DFT results

Compound; Symmetry; Case; Theory; Remark; Formation energy with Fermi level in mid gap [eV]
AgCdCuSe4Sn; I-4; Sr substitutional on Ag (Sr_Ag), optimal growth conditions for forming the defect; r²SCAN+rVV10 with HSE06 band edges; -; 1.45
β-Mo2O8RbSm; -; Ba substitutional on Rb (Ba_Rb), optimal growth conditions for forming the defect; r²SCAN with HSE06 band edges; further charges may be stable; -0.96
Mg3SeTe2; Cc; I substitutional on Te (I_Te), Wyck. 4a, frac. coords. 0.39 0.25 0.64, most defect-favoring growth limit; r²SCAN+rVV10 with HSE06 band edges; -; -0.04
CdTe2Zn; P3m1; vacant Zn site (Va_Zn), optimal growth conditions for forming the defect; r²SCAN+rVV10 with HSE06 band edges; -; 0.55
AsCuGa2Te2; I-4m2; Mg substitutional on Cu (Mg_Cu), optimal growth conditions for forming the defect; r²SCAN+rVV10 with HSE06 band edges; -; 0.78
inverse spinel O4SnZn2; Imma; Li substitutional on Zn (Li_Zn), Wyckoff position 4c at (0.25, 0.25, 0.25), growth conditions giving the defect its lowest formation energy; r²SCAN with HSE06 band edges; further charges may be stable; 0.90
half-Heusler AlGeLi; -; B substitutional on Ge (B_Ge), optimal growth conditions for forming the defect; r²SCAN with HSE06 band edges; -; 0.77
F8Sn3; P21/c; S substitutional on F (S_F), 4e site at (0.31, 0.04, 0.14), most favorable growth conditions for the defect; r²SCAN+rVV10 with HSE06 band edges; -; 0.93
SrMgSi; Pnma; Li on Sr's site, in the growth that favours it most; r²SCAN with HSE06 band edges; -; 0.58
Bi2WO4(TeO3)2; C2/c; Bi vacancy, in the growth that favours it most; r²SCAN+rVV10 with HSE06 band edges; further charges may be stable; 2.05
As4CdGa4S; R3m; vacant S site (Va_S), optimal growth conditions for forming the defect; r²SCAN with HSE06 band edges; -; 1.14
Bi2La4S9; Pnma; Sn substitutional on Bi (Sn_Bi), Wyckoff position 4c at (0.43, 0.25, 0.44), growth conditions giving the defect its lowest formation energy; r²SCAN+rVV10 with HSE06 band edges; -; 0.82
Ag2MgSiS4; I-4; S vacancy, in the growth that favours it most; r²SCAN with HSE06 band edges; -; 2.20
Ag2HgS4Si; I-42m; Al substitutional on Si (Al_Si), optimal growth conditions for forming the defect; r²SCAN with HSE06 band edges; -; 0.41
chalcopyrite N2SnZn; I-42d; Al substitutional on Zn (Al_Zn), in equilibrium with the competing phases the host would decompose into; r²SCAN with HSE06 band edges; -; -0.49
δ-GeS2; I41/acd; interstitial S, in the growth that favours it most; r²SCAN+rVV10 with HSE06 band edges; further charges may be stable; 1.22
MgO3Zn2; Imm2; N substitutional on O (N_O), defect at 4d (0, 0.17, 0.75), synthesis conditions under which it forms most readily; r²SCAN with HSE06 band edges; -; 2.59
AuCuSe4; P21/m; P substitutional on Se (P_Se), 2e site at (0.57, 0.25, 0.63), most favorable growth conditions for the defect; r²SCAN with HSE06 band edges; -; 1.09
C2CsO6Sm; C2/c; Cs self-interstitial (Cs_i), optimal growth conditions for forming the defect; r²SCAN with HSE06 band edges; further charges may be stable; 2.79
CuHf2LaN4; Cmcm; H at an interstitial site (H_i), optimal growth conditions for forming the defect; r²SCAN with HSE06 band edges; -; 0.83
AgCuSnTe4Zn; I-4; Mg substitutional on Cu (Mg_Cu), optimal growth conditions for forming the defect; r²SCAN+rVV10 with HSE06 band edges; -; 0.60
BiInS2Te; P21/m; S-on-Te antisite (S_Te), optimal growth conditions for forming the defect; r²SCAN+rVV10 with HSE06 band edges; further charges may be stable; 0.18
scheelite-type IKO4; -; H at an interstitial site (H_i), in equilibrium with the competing phases the host would decompose into; r²SCAN with HSE06 band edges; -; 0.65
zinc-blende HgS; -; vacant S site (Va_S), optimal growth conditions for forming the defect; r²SCAN+rVV10 with HSE06 band edges; further charges may be stable; 0.21